Computed values

* Li4CaCdO4 (P-3m1): r2SCAN+rVV10 cell volume 101.6 Å³, number of atoms in the cell 10
* InLi (#123): revPBE cell volume (2 atoms) 41.01 Å³
* PbLu2F2 (#166): HSE06+D3(BJ) cell volume (hexagonal axes, 15 atoms) 291.4 Å³, volume per atom 19.42 Å³
* YGe2 (I41/amd): r2SCAN cell volume 259.7 Å³, number of atoms in the cell 12, volume per atom 21.64 Å³
* GaPd2BaSb (#129): r2SCAN cell volume (10 atoms) 229.2 Å³
* In3AuPt2La3 (#189): r2SCAN cell volume 219.7 Å³, number of formula units Z 1
* Cs2Pd3USe6 (Fmmm): r2SCAN+rVV10 cell volume 2774 Å³, number of atoms in the cell 96
* SnBeO3 (#167): r2SCAN cell volume (hexagonal axes) 302.7 Å³, number of atoms in the cell 30, volume per atom 10.09 Å³
* MnBa3O4 (#114): r2SCAN+U cell volume 315.2 Å³, number of atoms in the cell 16
* W2MoBaSe3 (#11): optPBE-vdW cell volume 323.9 Å³, number of atoms in the cell 14, volume per atom 23.14 Å³
* Tl2SnTe2 (P-3m1): r2SCAN+rVV10 cell volume (Z = 1) 171.7 Å³
* FeNi5 (P2/m): MACE-MPA-0 (machine-learned potential) cell volume 66.49 Å³, number of formula units Z 1
* vacancy-ordered double perovskite HfCs2Br6: r2SCAN cell volume (Z = 4) 1321 Å³
* TiLi3NaTeSe3 (#62): r2SCAN+rVV10 cell volume (Z = 4) 887.0 Å³
* Ca4Po3Te (Pm-3m): PET-MAD-S 1.6 (machine-learned potential) cell volume (8 atoms) 272.5 Å³
* MgCd2S2Se (Imm2): PBEsol cell volume (Z = 2) 301.1 Å³, volume per atom 25.09 Å³
* In2GeSTe2 (Fmm2): r2SCAN cell volume (Z = 4) 643.4 Å³
* Ca8Sn2Ge (C2/m): r2SCAN cell volume 714.1 Å³, number of atoms in the cell 22, volume per atom 32.46 Å³
* Tl2SiAs2 (#15): r2SCAN+rVV10 cell volume 517.2 Å³, number of formula units Z 4
* Hf6Sr24O35Se (#1): r2SCAN cell volume 1060 Å³, number of formula units Z 1, volume per atom 16.06 Å³
* Mg3CdTe4 (#25): HSE06 cell volume (8 atoms) 272.6 Å³, volume per atom 34.07 Å³
* HfSrNaSbO6 (#216): r2SCAN cell volume 518.8 Å³, number of formula units Z 4, volume per atom 12.97 Å³
* SnLiN (#186): r2SCAN cell volume (Z = 2) 93.30 Å³, volume per atom 15.55 Å³
* SnTa4C2Se (#187): mBEEF cell volume (8 atoms) 118.9 Å³
* MoSi (P213): PBE cell volume (Z = 4) 116.9 Å³, volume per atom 14.61 Å³
* GeSiC2 (#160): r2SCAN+rVV10 cell volume (hexagonal axes) 289.2 Å³, number of atoms in the cell 24
* TlMgP (#129): PET-OMAD-S (machine-learned potential) cell volume 139.0 Å³, number of formula units Z 2
* Sn2Si7C (#160): HSE06 cell volume (hexagonal axes) 615.3 Å³, number of atoms in the cell 30
* Al5P2AsSb2 (R3m): HSE06 cell volume (hexagonal axes, 30 atoms) 728.8 Å³
* Nb14TaHf (#65): r2SCAN cell volume (32 atoms) 583.7 Å³
* InNi31 (#139): r2SCAN cell volume 691.2 Å³, number of atoms in the cell 64, volume per atom 10.80 Å³
* WHfO5 (#5): PBEsol cell volume (28 atoms) 340.5 Å³, volume per atom 12.16 Å³